Computed values

SbGaAl6N8 (#6)
functional: DFT (PBEsol)
unit cell volume (16 atoms): 181.3 Å³

In3O5 (P1)
functional: DFT (r2SCAN)
conventional cell volume (Z = 10): 1059 Å³

Hg2ZnIn6P7S2 (#44)
functional: r2SCAN+rVV10
cell volume (Z = 2): 890.3 Å³

ordered ScCdIn0.5Ga0.5C2 (#121)
functional: DFT (PBE)
cell volume: 331.6 Å³
number of atoms in the cell: 20